tetragonal CuInS2(101) contacted by monoclinic CuAl(11-2) / r2SCAN+rVV10 with HSE06 band edges (remark: this method failed a lab check: a barrier's change between two metals on one substrate) / n-type Schottky barrier 0.06 eV / p-type Schottky barrier 1.13 eV
orthorhombic AlO2H(100) contacted by cubic Pd(100) / r2SCAN+rVV10 with HSE06 band edges (remark: this method failed a lab check: a barrier's change between two metals on one substrate) / n-type Schottky barrier 3.86 eV / p-type Schottky barrier 3.99 eV
tetragonal CdAs2(110) contacted by hexagonal Ti(10-10) / r2SCAN+rVV10 with HSE06 band edges (remark: this method failed a lab check: a barrier's change between two metals on one substrate) / n-type Schottky barrier 0.25 eV / p-type Schottky barrier 0.66 eV
a-Ga0.9Mg0.1O1.45/Ge stack / r2SCAN with hybrid band edges (remark: a learned potential made the glass; this method failed its lab check) / conduction band lineup (Ga0.9Mg0.1O1.45 measured from Ge) 0.499 eV / valence band lineup (Ge measured from Ga0.9Mg0.1O1.45) 3.71 eV
a-Ti0.6Zr0.4O2/GaN stack / r2SCAN with hybrid band edges (remark: a learned potential made the glass; this method failed a lab check: barrier for electrons) / conduction band lineup (Ti0.6Zr0.4O2 measured from GaN) 0.76 eV
P4/mmm SrNb4O6(001) on P63/mmc CaIn2P2(10-10) / r2SCAN+rVV10 with HSE06 band edges (remark: this method failed a lab check: a barrier's change between two metals on one substrate) / n-type Schottky barrier 1.10 eV / p-type Schottky barrier 0.0440 eV
YSb contact on AlGaSb2(001) / r2SCAN with HSE06 band edges (remark: this method failed a lab check: a barrier's change between two contacts on one III–V crystal; this method failed a lab check: a barrier's change between two nitrides or other such compounds on Si or Ge) / n-type Schottky barrier 0.85 eV / p-type Schottky barrier 0.00 eV
NiGe contact on BeTe(001) / r2SCAN with HSE06 band edges (remark: this method failed a lab check: a barrier's change between two contacts on one III–V crystal; this method failed a lab check: a barrier's change between two nitrides or other such compounds on Si or Ge) / n-type Schottky barrier 1.66 eV / p-type Schottky barrier 0.75 eV